DFT results

At the DFT-LDA level, Nb2TaCr3C6 [No. 174] shows a unit cell volume of 125.5 Å³ and a number of atoms in the cell of 12.
According to PET-OMat-S (machine-learned potential), Ga3BN2P2 [Pm] has a unit cell volume (8 atoms) of 111.4 Å³.